Computed values

Q: What does r²SCAN, of the electrons alone, at long wavelengths give for tetragonal Ba$_2$O$_3$ (#99)?
A: The optical index n is 1.887 and the birefringence magnitude is 0.066.

Q: What does r²SCAN, of the electrons alone, at long wavelengths give for trigonal ZnBaO$_2$ (#152)?
A: The optical index n is 1.969 and the birefringence magnitude is 0.012.

Q: What does r²SCAN, of the electrons alone, at long wavelengths give for TiGeO4 (Pmmm)?
A: The optical index n is 2.341 and the birefringence magnitude is 0.226.

Task: estimate the r²SCAN, of the electrons alone, at long wavelengths result for orthorhombic KTaP$_4$O$_{13}$ (#19).
Answer: optical index n 1.654 and birefringence magnitude 0.030

Task: estimate the r²SCAN, of the electrons alone result for orthorhombic MoLiNaO$_4$ (#74).
Answer: optical index n 1.734 and birefringence magnitude 0.035

Q: What does r²SCAN, of the electrons alone, at long wavelengths give for orthorhombic InS (#58)?
A: The optical index n is 2.800 and the birefringence magnitude is 0.466.

Task: estimate the r²SCAN, of the electrons alone, at long wavelengths result for Na2TiWO6 (P21/c).
Answer: optical index n 2.475 and birefringence magnitude 0.021

Q: What does r²SCAN, of the electrons alone, at long wavelengths give for Ac2MgThO6 (P21/c)?
A: The optical index n is 2.027 and the birefringence magnitude is 0.043.

Q: What does r²SCAN, of the electrons alone, at long wavelengths give for TaO2F (P4/mmm)?
A: The optical index n is 2.044 and the birefringence magnitude is 0.594.

Task: estimate the r²SCAN, of the electrons alone, at long wavelengths result for trigonal W$_2$AlLi$_3$O$_9$ (#158).
Answer: optical index n 2.179 and birefringence magnitude 0.007

Task: estimate the r²SCAN, of the electrons alone, at long wavelengths result for tetragonal GaAgGeSe$_4$ (#82).
Answer: optical index n 2.756 and birefringence magnitude 0.065

Task: estimate the r²SCAN, of the electrons alone, at long wavelengths result for Tl4CaF6 (R-3).
Answer: optical index n 1.767 and birefringence magnitude 0.014